## MgAl2S4 (Fd-3m)
PET-MAD-S 1.6 (machine-learned potential) results
cell volume: 1059 Å³
number of formula units Z: 8

## monoclinic Mg1 Ni1 Si2 (P2$_{1}$/m, no. 11)
r2SCAN results
cell volume V: 117.9 Å³
number of atoms in the cell: 8

## rhombohedral S2 Sb2 Se1 (R3m, no. 160)
LDA results
unit cell volume (hexagonal axes): 351.6 Å³
number of formula units Z: 3

## monoclinic Ag2 Au1 (Cm, no. 8)
r2SCAN results
unit cell volume: 208.7 Å³
number of formula units Z: 4
volume per atom: 17.39 Å³

## orthorhombic Li2 O3 Zr1 (Cmmm, no. 65)
r2SCAN results
unit cell volume: 128.9 Å³
number of atoms in the cell: 12
volume per atom: 10.74 Å³

## tetragonal Ag1 Au1 Ir2 Sn8 (I4/mmm, no. 139)
r2SCAN results
cell volume: 557.9 Å³
number of atoms in the cell: 24

## orthorhombic ordered Ga$_{0.5}$Al$_{0.5}$Te (Pna2$_{1}$, no. 33)
r2SCAN results
volume of the unit cell: 528.2 Å³
number of atoms in the cell: 16
volume per atom: 33.01 Å³

## monoclinic Ca1 Li2 Np1 Te4 (P2/m, no. 10)
r2SCAN+rVV10 results
volume of the conventional unit cell: 232.1 Å³
number of atoms in the cell: 8
volume per atom: 29.01 Å³